Calculated properties

r²SCAN+rVV10 predicts that IrPt3 (space group Pm-3m, #221) (remark: doubtful) has a density of states within about 0.2 eV of the Fermi energy of 1.469 states/eV per atom and an average electron speed at the Fermi level of 3.414 10⁵ m/s.
GGA-PBEsol predicts that CoPd5 (space group Cmmm) has a density of states within about 0.2 eV of the Fermi energy of 1.420 states/eV per atom, a spin polarization near E_F of -53.93 %, a largest single-site spin moment (m_max) of 2.109 μB, a magneto-crystalline anisotropy energy per atom (positive values indicate an easy axis) of -0.024 meV per atom, a magneto-crystalline anisotropy energy (MAE) per volume (positive values favour an easy axis) of -0.271 MJ/m³ and an orbital magnetic moment of the most magnetic element of 0.122 μB.
HSE12 gives Al3Si (space group Pm-3m, #221) (with the lattice vectors of Al3Ge) (remark: doubtful) a density of states within about 0.2 eV of the Fermi energy of 0.326 states/eV per atom and an average electron speed at the Fermi level of 13.13 10⁵ m/s.
SCAN gives HfMoS2Te2 (space group P3m1, #156) (remark: doubtful: the average over energy may be far from the value at the Fermi level itself, and can even change the other way) a density of states within about 0.2 eV of the Fermi energy of 0.413 states/eV per atom.